| crystal | symmetry | system | theory | remark | result | measured |
|---|---|---|---|---|---|---|
| rutile F$_2$Mg | P4$_2$/mnm, #136 | yttrium dopant on a magnesium site (Y$_{\mathrm{Mg}}$), in the growth environment that most promotes this defect | r2SCAN with HSE06 band edges | further charges may be stable | E$_{form}$ at the VBM (q = +1) -5.85 eV | - |
| rock-salt GaN | Fm-3m | +1% uniaxial strain along [001] | PET-MAD-S 1.6 (machine-learned potential) | - | strain energy 0.630 meV atom⁻¹; stress along the uniaxial loading direction (positive for tension) 2.143 GPa | - |
| AlNb$_2$Ru$_4$Ti | P4/mmm, #123 | 2/2 superlattice | r2SCAN | doubtful: the average over energy may be far from the value at the Fermi level itself, and can even change the other way | D(E) averaged from about 0.4 eV below to about 0.4 eV above E$_F$ 0.596 states/eV per atom | - |
| Ca$_3$Cu$_2$NiO$_{16}$P$_4$ | P2$_1$, #4 | - | r2SCAN+U | - | energy above hull (E$_{hull}$) 0.0 meV atom⁻¹; ρ$_{calc}$ 3.58 g/cm³ | - |
| MgCd2ZnSe4 | I-4 | F on Se's site | r2SCAN+rVV10 with HSE06 band edges | - | ZPL (h⁺ capture at q = -1) 1.51 eV; lattice relaxation energy for hole capture by the -1 charge state 0.53 eV; average phonon energy ⟨ħω⟩ for hole trapping at a defect of charge -1 19 meV; Huang–Rhys factor S (lower bound, hole capture, q = -1) 28.6; classical energy barrier for hole capture by multiphonon emission at charge -1 0.45 eV; vertical emission energy for radiative hole capture by the -1 state 0.98 eV | - |
| Mo$_2$N$_4$TiV | P3m1, #156 | - | mBEEF | - | D(E) averaged from about 0.4 eV below to about 0.4 eV above E$_F$ 0.504 states/eV per atom | - |
| CrB-type BTa(001) surface | - | - | r2SCAN+rVV10 | - | WF 3.7 eV | BTa (Cmcm): work function 2.9 eV |
| F$_2$NP | Cmc2$_1$, #36 | carbon dopant on a nitrogen site (C$_{\mathrm{N}}$), in the growth environment that most promotes this defect | r2SCAN+rVV10 with HSE06 band edges | - | E$_{form}$ at the VBM (q = +1) 2.42 eV; E$_{form}$ at the VBM (q = 0) 3.08 eV; E$_{form}$ at the VBM (q = -1) 6.66 eV | - |
| As$_3$Cs$_2$Mg$_4$Na$_2$Sb | I4mm, #107 | -1.2% (001) biaxial strain | PBEsol | doubtful | average high-frequency dielectric constant 7.543; directionally averaged long-wavelength refractive index 2.746 | - |
| Cu$_2$SnTe$_3$ | Imm2, #44 | +1% (010) biaxial strain | LDA | - | theoretical energy gap 0.0 eV | - |
| Y3Cu3Sb4 | I-43d | - | r2SCAN | without LO-TO splitting | highest optical phonon frequency at Γ 204 cm-1 | - |
| PdPtScZn | F$\bar{4}$3m, #216 | - | r2SCAN | - | nearest-neighbour bond length d(Pd–Zn) 2.74 angstrom; nearest-neighbour bond length d(Pt–Zn) 2.74 angstrom; nearest-neighbour bond length d(Sc–Pd) 2.74 angstrom | - |
| wurtzite OZn | - | V$_{\mathrm{Zn}}$-mediated Ga$_{\mathrm{Zn}}$ diffusion, charge state -1 | HSE06 | - | migration energy in the (0 0 1) plane 1.55 eV; maximum E$_{saddle}$ among steps that move the dopant 1.55 eV | - |
| Sc3Te4 | Pbam | - | r2SCAN+rVV10 | - | electron occupation of the 3d subshell per scandium atom 1.8; occupied Sc 3d band center relative to the Fermi level -2.93 eV; electron occupation of the 5s subshell per tellurium atom 1.8; occupied Te 5s band center relative to the Fermi level -11.81 eV; electron occupation of the 5p subshell per tellurium atom 4.6; occupied Te 5p band center relative to the Fermi level -3.42 eV | - |
| Co$_2$SbTe | P$\bar{6}$m2, #187 | - | r2SCAN + SOC | - | m$_L$(Co) with spins along the c direction 0.055 μB; orbital moment per Co atom (M ∥ a) 0.074 μB | - |
| Mo$_3$Nb$_2$Ta | Cmmm, #65 | - | WC | - | theoretical energy gap 0.0 eV | - |
| NaRbTe$_2$Zn | C2/c, #15 | - | r2SCAN+rVV10 | - | electron density-of-states effective mass 0.22 m₀; conduction band effective density of states N$_c$ at 300 K 2.5e+18 cm^-3; energy separation to the next conduction band 0.43 eV; hole mass 1.4 m₀; hole DOS effective mass 1.9 m₀; 300 K effective density of valence-band states N$_V$ 6.7e+19 cm^-3 | - |
| Cs$_9$InO$_4$ | I4/mcm, #140 | - | r2SCAN+rVV10 | - | avg. Bader vol. (Cs) 77.0 Å3; avg. Bader vol. (In) 15.3 Å3; avg. Bader vol. (O) 19.2 Å3 | - |
| CuLa$_2$PuS$_5$ | Cmc2$_1$, #36 | - | HSE06 | - | theoretical direct gap E$_g$^dir 0.39 eV | - |
| CuGa$_3$P$_2$Se$_2$ | P$\bar{4}$m2, #115 | - | r2SCAN | without LO-TO splitting | highest optical phonon frequency at Γ 373 cm-1 | - |
| NH4Zn(HPO4)(H2PO4) | P21/c | - | r2SCAN+rVV10 | - | electron mass 8° off the ab-plane normal 0.53 m₀; electron m* at 8° relative to the a axis 0.54 m₀; m$_e$* along b 0.55 m₀ | - |
| TeSe3O9 | Cc | - | r2SCAN | - | energy above hull (E$_{hull}$) 96 meV atom⁻¹; energy of cohesion 3.40 eV/atom; ρ$_{calc}$ 4.37 g/cm³; energy of formation including the spin-orbit interaction -0.672 eV/atom | - |
| Cu$_2$O$_2$Sr | I4$_1$/amd, #141 | fluorine dopant on an oxygen site (F$_{\mathrm{O}}$) | r2SCAN with HSE06 band edges | - | no. of unpaired e⁻ (charge +1) 0.00; no. of unpaired e⁻ (charge 0) 1; no. of unpaired e⁻ (charge -1) 0.00 | - |
| F$_6$LiV | R$\bar{3}$, #148 | temperature: 600 | Boltzmann equation in r2SCAN | - | mean relative spectral width of the phonon modes at 600 K from Boltzmann transport theory at the r²SCAN level 27.50 % | - |